Within r2SCAN, clinopyroxene CaFeSi₂O₆ is found to have a unit cell volume (Z = 4) of 449.3 Å³.

cubic MgZrPd₂ intermetallic [Fm3̄m] was studied in EAM (force field), where its unit cell volume equals 292.1 Å³ and its number of formula units Z equals 4.

cubic InVF₆ (indium vanadium fluoride) [Fm3̄m] was studied in r²SCAN+U, where its unit cell volume equals 513.9 Å³, its number of formula units Z equals 4 and its volume per atom equals 16.06 Å³.

Within HSE06, hexagonal TiAg₃ intermetallic [P6₃/mmc] (remark: doubtful) is found to have a unit cell volume of 141.9 Å³, a number of formula units Z of 2 and a volume per atom of 17.74 Å³.

Within PBE+U, tetragonal AgSbVO₄ [P4₃22] is found to have a unit cell volume (28 atoms) of 387.8 Å³.

Within r2SCAN, monoclinic ScPd₄In intermetallic [C2/m] is found to have a unit cell volume (Z = 2) of 197.2 Å³.

hexagonal ordered InGa₀.₅Al₀.₅S₃ [P6̄m2] was studied in vdW-DF-C09, where its unit cell volume equals 211.6 Å³, its number of atoms in the cell equals 10 and its volume per atom equals 21.16 Å³.

Within PBE+D3(BJ), monoclinic AsP₂ [P2₁/m] is found to have a unit cell volume (Z = 2) of 104.5 Å³.

B2 ScAu was studied in AM05, where its unit cell volume (Z = 1) equals 37.80 Å³ and its volume per atom equals 18.90 Å³.

t-ZrO₂ was studied in PET-MAD-S 1.6 (machine-learned potential), where its unit cell volume equals 67.85 Å³, its number of atoms in the cell equals 6 and its volume per atom equals 11.31 Å³.

Within HSE06, tetragonal NaYW₂O₈ (sodium yttrium tungsten oxide) [I4̄] is found to have a unit cell volume of 305.7 Å³ and a number of atoms in the cell of 24.

monoclinic Ba₃SrAu₃ intermetallic [P2₁/m] was studied in r2SCAN, where its unit cell volume equals 568.7 Å³ and its number of formula units Z equals 2.

tetragonal scheelite BiVO₄ was studied in r2SCAN, where its unit cell volume (Z = 4) equals 305.0 Å³.

Within PET-OMat-S (machine-learned potential), tetragonal Mo₂Au intermetallic [I4/mmm] is found to have a unit cell volume (6 atoms) of 97.70 Å³.

RhB26N27 [Cm] was studied in r²SCAN+rVV10, where its unit cell volume (108 atoms) equals 955.8 Å³.

Within PET-OMat-S (machine-learned potential), AlGaO3 [R3c] is found to have a unit cell volume (hexagonal axes, Z = 6) of 281.5 Å³.